Calculated properties

UCmO4 in R-3m by r2SCAN+U => energy above hull 0.0 meV/atom, density 11.26 g/cm³, net moment 0.00 μB per formula unit
Cs2KBi2Br9 in P-3m1 by r2SCAN shifted to the HSE06 gap+SOC => refractive index at long wavelengths 2.12, electronic permittivity 4.50, refractive index at 589 nm 2.37, birefringence at long wavelengths 0.006, birefringence at 589 nm 0.006, onset of direct absorption at 1 per μm 2.44 eV
Sc3Ag4Zn4 in Immm by r2SCAN => absorption of a small sphere in water (400 to 700 nm) 26 μm²/μm³, absorption of a small sphere in water (700 to 1350 nm) 5.1 μm²/μm³
Sr3In11 in Immm by r2SCAN => percent change of axes for 1 percent of volume (a) 0.28, percent change of axes for 1 percent of volume (b) 0.27, percent change of axes for 1 percent of volume (c) 0.45
La3Au9Sn2 in Immm by r2SCAN => mean Bader basin volume (La) 21.9 Å³, mean Bader basin volume (Au) 23.3 Å³, mean Bader basin volume (Sn) 20.4 Å³
Sr4Ta2O9 in P-3c1 by r2SCAN => theoretical least direct gap 4.71 eV, theoretical band gap with spin-orbit coupling 4.71 eV [measured: Sr4Ta2O9 (cubic): band gap = 4.81 eV (powder)]
NbSeO5 in P1 by r2SCAN+rVV10 and r2SCAN => electron Frohlich coupling 4.62, electron polaron binding 329 meV, electron polaron mass 10 m_e, hole Frohlich coupling 5.38, hole polaron binding 390 meV, mean longitudinal polar phonon 67 meV
Ca3AgO4 in Pm-3m by r2SCAN => states at the Fermi level 0.16 per eV per atom
SrZnHf2N4 in Cmcm by r2SCAN => energy above hull 0.0 meV/atom, cohesive energy 5.81 eV/atom, density 9.05 g/cm³, formation energy with spin-orbit coupling -1.415 eV/atom
TiMo3Se6Te2 in Imm2 by rVV10 => density of states within about 0.4 eV of the Fermi level 0.504 states/eV per atom
InNpO4 in Cmmm by r2SCAN shifted to the HSE06 gap => onset of direct absorption at 1 per μm 3.17 eV, theoretical onset above band gap 0.05 eV, onset of direct absorption at 10 per μm 3.18 eV, direct absorption at 589 nm 0.00 per μm, efficiency of an ideal solar cell 0.5 μm thick by direct absorption 2.9 %
amorphous ZrO2, W on Zr's site by HSE06 (remark: this method failed its lab check; a learned potential made the glass) => standard deviation over sites of the transition level above valence band (+2/+1) 0.13 eV, standard deviation over sites of the transition level above valence band (+1/0) 0.17 eV, standard deviation over sites of the transition level above valence band (0/-1) 0.12 eV